DFT results

According to HSE06 + spin-orbit coupling, electrons in RbSc(SeO3)2 in P63mc has a (S²σ/τ)_max at room temperature of 38 ×10¹⁰ W/(m K² s), a (S²σ/τ)_max at T = 600 K of 49 ×10¹⁰ W/(m K² s) and a (S²σ/τ)_max at T = 900 K of 47 ×10¹⁰ W/(m K² s).
At the r2SCAN + spin-orbit coupling level, holes in CaGaTaO5 in C2/c shows a (S²σ/τ)_max at room temperature of 14 ×10¹⁰ W/(m K² s), a (S²σ/τ)_max at T = 600 K of 26 ×10¹⁰ W/(m K² s) and a (S²σ/τ)_max at T = 900 K of 31 ×10¹⁰ W/(m K² s).
At the r2SCAN + spin-orbit coupling level, positive charge carriers (holes) in AgAlSe<sub>2</sub> in P4<sub>2</sub>/m shows a (S²σ/τ)_max at room temperature of 7.6 ×10¹⁰ W/(m K² s), a (S²σ/τ)_max at T = 600 K of 18 ×10¹⁰ W/(m K² s) and a (S²σ/τ)_max at T = 900 K of 26 ×10¹⁰ W/(m K² s).
At the HSE06 + spin-orbit coupling level, holes in SnPO3F in P21/c shows a (PF/τ)_max (300 K, abs(S) ≥ 100 μV/K) of 8.4 ×10¹⁰ W/(m K² s).
According to r2SCAN + spin-orbit coupling, positive charge carriers (holes) in Ca<sub>3</sub>V<sub>2</sub>O<sub>8</sub> in C2/m has a (S²σ/τ)_max at room temperature of 11 ×10¹⁰ W/(m K² s), a (S²σ/τ)_max at T = 600 K of 21 ×10¹⁰ W/(m K² s) and a (S²σ/τ)_max at T = 900 K of 25 ×10¹⁰ W/(m K² s).
According to HSE06 + spin-orbit coupling, CB electrons in BaAs<sub>2</sub>F<sub>8</sub> in C2/m has a (S²σ/τ)_max at room temperature of 12 ×10¹⁰ W/(m K² s), a (S²σ/τ)_max at T = 600 K of 23 ×10¹⁰ W/(m K² s) and a (S²σ/τ)_max at T = 900 K of 31 ×10¹⁰ W/(m K² s).
According to HSE06 + spin-orbit coupling, electrons in WO3 in Im-3 has a (S²σ/τ)_max at room temperature of 22 ×10¹⁰ W/(m K² s), a (S²σ/τ)_max at T = 600 K of 59 ×10¹⁰ W/(m K² s) and a (S²σ/τ)_max at T = 900 K of 96 ×10¹⁰ W/(m K² s).
At the r2SCAN + spin-orbit coupling level, CB electrons in BaThBr<sub>6</sub> in Pmma (remark: The electrons are so heavy that they may hop rather than move in bands, which the calculation assumes) shows a (S²σ/τ)_max at room temperature of 2.1 ×10¹⁰ W/(m K² s), a (S²σ/τ)_max at T = 600 K of 2.0 ×10¹⁰ W/(m K² s) and a (S²σ/τ)_max at T = 900 K of 2.2 ×10¹⁰ W/(m K² s).
According to r2SCAN + spin-orbit coupling, positive charge carriers (holes) in TiRuRhAl in F-43m (remark: The undoped crystal's own electrons and holes change the coefficient by 10 μV/K or more up to 10¹⁹ per cm³ at 300 K, up to 10²⁰ at 600 K and up to 10²⁰ at 900 K, and the second set's often at heavier doping and lower temperature too. Those values, of which some even have their sign reversed, hang on the gap, and on giving electrons and holes the same relaxation time. HSE06 gives these bands a gap of 0.45 eV) has a (S²σ/τ)_max at room temperature of 7.9 ×10¹⁰ W/(m K² s), a (S²σ/τ)_max at T = 600 K of 22 ×10¹⁰ W/(m K² s) and a (S²σ/τ)_max at T = 900 K of 47 ×10¹⁰ W/(m K² s).
According to HSE06 + spin-orbit coupling, CB electrons in Zn<sub>2</sub>Sn<sub>2</sub>As<sub>3</sub>N in C2 has a (PF/τ)_max (600 K, abs(S) ≥ 100 μV/K) of 2.4 ×10¹⁰ W/(m K² s) and a (PF/τ)_max (900 K, abs(S) ≥ 100 μV/K) of 5.5 ×10¹⁰ W/(m K² s).
According to HSE06 + spin-orbit coupling, holes in Cd2Os(CN)6 in P-31m has a (S²σ/τ)_max at room temperature of 4.0 ×10¹⁰ W/(m K² s), a (S²σ/τ)_max at T = 600 K of 9.0 ×10¹⁰ W/(m K² s) and a (S²σ/τ)_max at T = 900 K of 11 ×10¹⁰ W/(m K² s).
At the HSE06 level, holes in SmAsO4 in I41/a shows a (S²σ/τ)_max at room temperature of 19 ×10¹⁰ W/(m K² s), a (S²σ/τ)_max at T = 600 K of 31 ×10¹⁰ W/(m K² s) and a (S²σ/τ)_max at T = 900 K of 35 ×10¹⁰ W/(m K² s).
At the HSE06 + spin-orbit coupling level, positive charge carriers (holes) in Cs<sub>3</sub>(B<sub>12</sub>H<sub>12</sub>)Cl in R-3m shows a (S²σ/τ)_max at room temperature of 17 ×10¹⁰ W/(m K² s), a (S²σ/τ)_max at T = 600 K of 21 ×10¹⁰ W/(m K² s) and a (S²σ/τ)_max at T = 900 K of 20 ×10¹⁰ W/(m K² s).
At the HSE06 + spin-orbit coupling level, CB electrons in Sr<sub>2</sub>GeO<sub>4</sub> in P2<sub>1</sub>/c shows a (S²σ/τ)_max at T = 600 K of 7.2 ×10¹⁰ W/(m K² s) and a (S²σ/τ)_max at T = 900 K of 13 ×10¹⁰ W/(m K² s).
At the HSE06 + spin-orbit coupling level, CB electrons in BeAs<sub>2</sub> in C2/c shows a (S²σ/τ)_max at room temperature of 14 ×10¹⁰ W/(m K² s), a (S²σ/τ)_max at T = 600 K of 41 ×10¹⁰ W/(m K² s) and a (S²σ/τ)_max at T = 900 K of 68 ×10¹⁰ W/(m K² s).
At the r2SCAN + spin-orbit coupling level, CB electrons in In<sub>7</sub>AlAs<sub>8</sub> in F-43m (remark: The undoped crystal's own electrons and holes change the coefficient by 10 μV/K or more up to 10¹⁸ per cm³ at 900 K, and the second set's often at heavier doping and lower temperature too. Those values hang on the gap, and on giving electrons and holes the same relaxation time. r2SCAN usually makes a gap too narrow. HSE06 gives these bands a gap of 0.63 eV) shows a (S²σ/τ)_max at room temperature of 0.63 ×10¹⁰ W/(m K² s), a (S²σ/τ)_max at T = 600 K of 1.8 ×10¹⁰ W/(m K² s) and a (S²σ/τ)_max at T = 900 K of 3.5 ×10¹⁰ W/(m K² s).